First-principles data

formula, space group, system, method, result
CaRhIr, Cmcm, (010) surface, r²SCAN, E_surf 1.55 J m-2
SmNaS2, R-3m, T/K = 600, r²SCAN, "phononic part of the thermal conductivity for heat flow along the crystallographic a axis 2.1 W m-1 K-1; κL,b 2.1 W m-1 K-1; κph ∥ c 0.92 W m-1 K-1"
AlCoZr4, P4/mcc, -, r²SCAN, magnitude of the Co quadrupole coupling constant 30.3 MHz; highest-frequency Co NQR line 6.50 MHz; Vzz at the Al nucleus 1.04 ×10²¹ V/m²; aluminum electric field gradient (EFG) asymmetry parameter 0.00; magnitude of the Al quadrupole coupling constant 3.69 MHz; highest-frequency Al NQR line 1.11 MHz
yttrium arsenide on c-BN(110), -, -, r²SCAN, interface energy 2.93 J m-2
Pt7ScGe2, I4/mmm, -, r²SCAN, bulk modulus K 206 GPa
RhAuZn2, P4/mmm, -, r²SCAN, (ρλ)_max (worst transport axis) 18.9 ×10⁻¹⁶ Ω m²
CsHoCdTe3, Cmcm, -, r2SCAN and r2SCAN+rVV10, highest infrared-active longitudinal optical mode frequency 175 1/cm
NbFr2Br6(111), Fm-3m, t_film = 12.4 Å, GGA-PBEsol, E_surf 0.07 J m-2